| Crystal | Space group | Theory | Remark | Result |
|---|---|---|---|---|
| K2MnSi3O9 | R3 | PBE+U | - | conventional cell volume (hexagonal axes, 90 atoms) 1292 Å³; volume per atom 14.36 Å³ |
| Be2Zn | Fd-3m | N12 | - | unit cell volume (Z = 8) 236.5 Å³; volume per atom 9.854 Å³ |
| CdSnGeS4 | I-4 | r2SCAN+rVV10 | - | cell volume V 323.1 Å³; number of formula units Z 2; volume per atom 23.08 Å³ |
| quartz (silica) | P3121 | non-SCC DFTB (tight binding) | - | unit cell volume (9 atoms) 110.7 Å³ |
| TiSb | P213 | DFT (r2SCAN) | - | volume of the unit cell (8 atoms) 157.1 Å³ |
| CoGeMoSe6 | P1 | r2SCAN+rVV10 | - | unit cell volume 1222 Å³; number of atoms in the cell 54; volume per atom 22.63 Å³ |
| manganese(II) oxide | I-4m2 | DFT (PBE) | - | conventional cell volume 51.45 Å³; number of atoms in the cell 4 |
| Pt10AlGaAs2 | I4/mmm | HSEsol | - | volume of the unit cell 425.5 Å³; number of atoms in the cell 28 |
| La2IrSn | Cmcm | DFT (r2SCAN) | - | cell volume V (Z = 4) 461.6 Å³ |
| silver aluminate | I-42d | DFT (PBEsol) | - | cell volume (16 atoms) 200.9 Å³; volume per atom 12.56 Å³ |
| TlAsO3 | P-31c | r2SCAN+rVV10 | - | unit cell volume (Z = 4) 311.2 Å³ |
| MoWTe4 | P-6m2 | rev-vdW-DF2 | - | volume of the unit cell 152.4 Å³; number of formula units Z 1; volume per atom 25.40 Å³ |
| Ni4GeVO8 | I-4m2 | r2SCAN+U | - | cell volume V (28 atoms) 282.0 Å³ |
| KNa2Au3SbP | R3m | HISS | - | unit-cell volume (hexagonal axes, Z = 3) 611.0 Å³ |
| MgInGaTe4 | I-4 | DFT (r2SCAN) | - | volume of the conventional unit cell (Z = 2) 477.5 Å³ |
| cubic perovskite cesium calcium bromide | Pm-3m | MACE-MPA-0 (machine-learned potential) | - | unit-cell volume 192.3 Å³; number of atoms in the cell 5 |
| VAu3Cu2 | P4/mmm | PET-MAD-S 1.6 (machine-learned potential) | not the ground state | unit cell volume 88.79 Å³; number of formula units Z 1 |
| SrZrO2Te | P4mm | DFT (r2SCAN) | - | cell volume V 107.7 Å³; number of formula units Z 1 |
| Ag2CdGeSTe3 | Ama2 | DFT (r2SCAN) | - | cell volume V 953.6 Å³; number of formula units Z 4 |
| ZB indium phosphide | - | DFT (PBEsol) | - | cell volume 203.1 Å³; number of formula units Z 4 |
| Ru2Ga2Ge | P-3m1 | DFT (PBEsol) | - | cell volume 76.75 Å³; number of atoms in the cell 5 |
| Sr2HfZrO6 | C2/m | DFT (r2SCAN) | - | unit cell volume 276.0 Å³; number of formula units Z 2 |
| Zr6ScGa2N3 | C2/m | HSEsol | - | unit cell volume (Z = 2) 392.3 Å³ |
| W6PtRh | P4/mmm | DFT (r2SCAN) | - | unit-cell volume (Z = 1) 124.3 Å³; volume per atom 15.54 Å³ |